Simulation summary

compound; space group; theory; result; measured
Ba₃InLaO₆; R3̄c; r2SCAN; "distance to the convex hull 0.0 meV/atom; cohesive energy per atom 5.50 eV per atom; mass per unit volume 6.47 g/cm3"; -
Ba₃O₉Sb₂Zn; P3̄m1; r2SCAN; "distance to the convex hull 0.0 meV/atom; cohesive energy per atom 4.87 eV per atom; mass per unit volume 6.99 g/cm3; ΔHf (incl. SOC) -2.313 eV per atom"; -
Li4Mn3V(PO4)4; Pm; r²SCAN+U; "distance to the convex hull 4 meV/atom; mass per unit volume 3.46 g/cm3"; -
CuGaS₄Sn; I4̄; r2SCAN; "distance to the convex hull 32 meV/atom; cohesive energy per atom 3.70 eV per atom; mass per unit volume 4.10 g/cm3; ΔHf (incl. SOC) -0.584 eV per atom"; -
Sr2Sb2O7; Imma; r2SCAN; "distance to the convex hull 0.0 meV/atom; cohesive energy per atom 4.93 eV per atom; mass per unit volume 5.87 g/cm3; ΔHf (incl. SOC) -2.327 eV per atom"; -
Cl₄FNp₂O₂; C2/m; r²SCAN+U; "distance to the convex hull 0.0 meV/atom; mass per unit volume 5.24 g/cm3"; -
Br₈KPb₂Pu; P2/m; r²SCAN+U; "distance to the convex hull 37 meV/atom; mass per unit volume 4.89 g/cm3"; -
C₁₀H₂₀I₈S₄; P1̄; r²SCAN+rVV10; "distance to the convex hull 35 meV/atom; cohesive energy per atom 3.64 eV per atom; mass per unit volume 3.14 g/cm3; ΔHf (incl. SOC) -0.116 eV per atom"; -
BiMg₂O₆Sb; R3; r2SCAN; "distance to the convex hull 48 meV/atom; cohesive energy per atom 4.59 eV per atom; mass per unit volume 6.52 g/cm3; ΔHf (incl. SOC) -2.003 eV per atom"; -
Cu₂F₂H₃KO₈P₂; C2/m; r²SCAN+U; "distance to the convex hull 2 meV/atom; mass per unit volume 3.32 g/cm3"; -
ZrMoO4; C2/m; r²SCAN+U; "distance to the convex hull 67 meV/atom; mass per unit volume 5.66 g/cm3"; -
ClHMnO; Pnma; r²SCAN+U+rVV10; "distance to the convex hull 0.0 meV/atom; mass per unit volume 3.17 g/cm3"; -
Cl₂Eu₂O₇Ta₂; C2/m; r2SCAN; "distance to the convex hull 5 meV/atom; cohesive energy per atom 6.32 eV per atom; mass per unit volume 7.49 g/cm3; ΔHf (incl. SOC) -3.041 eV per atom"; -
RbPuVCl6; P-31c; r²SCAN+U+rVV10; "distance to the convex hull 62 meV/atom; mass per unit volume 3.50 g/cm3; ΔHf (incl. SOC) -2.078 eV per atom"; -
F₆Hg₂Mg; P4₂/mnm; r2SCAN; "distance to the convex hull 53 meV/atom; cohesive energy per atom 3.18 eV per atom; mass per unit volume 6.85 g/cm3; ΔHf (incl. SOC) -2.287 eV per atom"; -
TlBa2SbS5; Cmc21; r²SCAN+rVV10; "distance to the convex hull 17 meV/atom; cohesive energy per atom 4.09 eV per atom; mass per unit volume 5.21 g/cm3; ΔHf (incl. SOC) -1.308 eV per atom"; -
C₂CaMnO₆; R3̄; r²SCAN+U; "distance to the convex hull 0.0 meV/atom; mass per unit volume 3.17 g/cm3"; density 3.12 g/cm³ (kutnahorite, dolomite type, specific gravity)
CrMn₂O₂₄P₆Ti₃; R3; r²SCAN+U; "distance to the convex hull 0.0 meV/atom; mass per unit volume 3.27 g/cm3"; -
Gd₂O₅PdRa; P4/mbm; r2SCAN; "distance to the convex hull 0.0 meV/atom; cohesive energy per atom 5.95 eV per atom; mass per unit volume 9.21 g/cm3; ΔHf (incl. SOC) -2.855 eV per atom"; -
Na₂O₄Te; Pbcn; r2SCAN; "distance to the convex hull 0.0 meV/atom; cohesive energy per atom 3.81 eV per atom; mass per unit volume 4.34 g/cm3; ΔHf (incl. SOC) -1.545 eV per atom"; "density 4.28 g/cm³ (orthorhombic, measured density); Na2O4Te (phase not stated): formation enthalpy -1270.7 kJ/mol (298 K)"
I₈In₃PbTl₃; R3̄m; r²SCAN+rVV10; "distance to the convex hull 51 meV/atom; cohesive energy per atom 2.58 eV per atom; mass per unit volume 5.53 g/cm3; ΔHf (incl. SOC) -0.541 eV per atom"; -
C₇H₇BrO₂; P2₁; r²SCAN+rVV10; "distance to the convex hull 265 meV/atom; cohesive energy per atom 4.77 eV per atom; mass per unit volume 1.95 g/cm3"; -
Cl₆LiPu; P3̄1m; r²SCAN+rVV10; "distance to the convex hull 101 meV/atom; cohesive energy per atom 3.45 eV per atom; mass per unit volume 3.59 g/cm3; ΔHf (incl. SOC) -1.849 eV per atom"; -
HInLi₂O₈P₂; P2₁; r2SCAN; "distance to the convex hull 0.0 meV/atom; cohesive energy per atom 4.95 eV per atom; mass per unit volume 3.53 g/cm3"; -
Ca₇N₆Zr; Ibam; r2SCAN; "distance to the convex hull 58 meV/atom; cohesive energy per atom 4.63 eV per atom; mass per unit volume 3.13 g/cm3"; -
C9H10N4O3; P-1; r²SCAN+rVV10; "distance to the convex hull 249 meV/atom; cohesive energy per atom 4.87 eV per atom; mass per unit volume 1.50 g/cm3"; -
Mn2O3; C2/c; r²SCAN+U; "distance to the convex hull 42 meV/atom; mass per unit volume 5.05 g/cm3"; Mn2O3 (bixbyite, Ia-3): density 5.02 g/cm³
F₆Fr₂GaTl; Fm3̄m; r2SCAN; "distance to the convex hull 0.0 meV/atom; mass per unit volume 7.02 g/cm3; ΔHf (incl. SOC) -2.791 eV per atom"; -
Ba₃O₅V; I4/mcm; r²SCAN+U; "distance to the convex hull 0.0 meV/atom; mass per unit volume 5.74 g/cm3"; -
CsI₆LiTe; P312; r²SCAN+rVV10; "distance to the convex hull 88 meV/atom; cohesive energy per atom 2.25 eV per atom; mass per unit volume 4.03 g/cm3; ΔHf (incl. SOC) -0.729 eV per atom"; -
C₁₅H₂₁Br₃; R3; r²SCAN+rVV10; "distance to the convex hull 76 meV/atom; cohesive energy per atom 4.45 eV per atom; mass per unit volume 1.84 g/cm3"; -
cordierite (Al₄Mg₂O₁₈Si₅); -; r2SCAN; "distance to the convex hull 0.0 meV/atom; cohesive energy per atom 6.32 eV per atom; mass per unit volume 2.50 g/cm3"; density 2.51 g/cm³ (cordierite, synthetic, X-ray density)